First-principles data

At the r2SCAN level, Sr2Pd2In3 (C2/m) shows a colour CIELAB (L*) of 79, a colour CIELAB (a*) of 0.00, a colour CIELAB (b*) of 6 and a colour CIELAB (C*) of 6. At the r2SCAN level, Ge₃N₂Y₇ (Cmmm) shows a colour CIELAB (L*) of 69, a colour CIELAB (a*) of 1, a colour CIELAB (b*) of -3 and a colour CIELAB (C*) of 3. At the r2SCAN+rVV10 level, SSi₂Te₃Y₆ (C2/m) shows a colour CIELAB (L*) of 64, a colour CIELAB (a*) of 3, a colour CIELAB (b*) of 3 and a colour CIELAB (C*) of 4. According to r2SCAN+rVV10, Cu₂GeSTe₃Zn (Cm) has a colour CIELAB (L*) of 62, a colour CIELAB (a*) of -1, a colour CIELAB (b*) of -4 and a colour CIELAB (C*) of 4.